First-principles data

| crystal | symmetry | case | functional | remark | result |
|---|---|---|---|---|---|
| TiFe6Ge6 | P6/mmm | - | DFT (r2SCAN) | - | plasma frequency 0.76 eV; rms Fermi velocity 1.70 ×10⁵ m/s; resistivity times mean free path 187 ×10⁻¹⁶ Ω m²; lowest plasma frequency 0.69 eV; highest plasma frequency 0.86 eV; resistivity times mean free path along best axis 150 ×10⁻¹⁶ Ω m² |
| AlTaTi | P6₃/mmc, hexagonal | - | DFT (r2SCAN) | - | mean phonon frequency (Ti) 239 cm-1; mean phonon frequency (Ta) 131 cm-1; mean phonon frequency (Al) 303 cm-1 |
| Ag₄SO₄Te | P2₁3, cubic | - | DFT (r2SCAN) | - | largest Pockels coefficient 2.58 pm/V; largest n3r 41.3 pm/V; largest n3r over the permittivity along the field 3.59 pm/V; refractive index 2.519 |
| PdGeS | Pca2₁, orthorhombic | at T = 300 K | DFT (r2SCAN) | - | frequency below which heat is carried in 100 nm grains (50%) 81 cm-1; frequency below which heat is carried in 100 nm grains (90%) 135 cm-1 |
| Ti2Ta2NbB6 | Cmmm | - | DFT (r2SCAN) | metallic, and in good metals electrons carry most of the heat | bulk over shear modulus 1.18; longitudinal sound speed 8.03 km/s; transverse sound speed 5.06 km/s; mean sound speed 5.57 km/s; Debye temperature 760 K; minimum lattice thermal conductivity 2.1 W/(m K) |
| Sn₅CaTe₆ | C2/m, monoclinic | - | HSE06 with spin–orbit coupling | - | undoped conductivity over relaxation time (best conducting, 300 K) 4.4e-05 ×10¹⁸ per Ω m s; undoped conductivity over relaxation time (best conducting, 600 K) 0.025 ×10¹⁸ per Ω m s; undoped conductivity over relaxation time (best conducting, 900 K) 0.34 ×10¹⁸ per Ω m s; undoped conductivity over relaxation time (second, 300 K) 3.2e-05 ×10¹⁸ per Ω m s; undoped conductivity over relaxation time (second, 600 K) 0.017 ×10¹⁸ per Ω m s; undoped conductivity over relaxation time (second, 900 K) 0.24 ×10¹⁸ per Ω m s |
| GaRhRuCr | F4̄3m, cubic | - | DFT (r2SCAN) | - | mean Bader basin volume (Cr) 9.5 Å³; mean Bader basin volume (Ru) 16.4 Å³; mean Bader basin volume (Rh) 16.5 Å³; mean Bader basin volume (Ga) 11.0 Å³ |
| Sr₂PO₃N | Pnma, orthorhombic | fluorine atom occupying an oxygen lattice site, direct coordinates 0.5 0.25 0.57, Wyckoff symbol 4c | r²SCAN with HSE06 band edges | - | transition level above valence band (+1/-1) 3.15 eV; transition level below conduction band (+1/-1) 2.10 eV |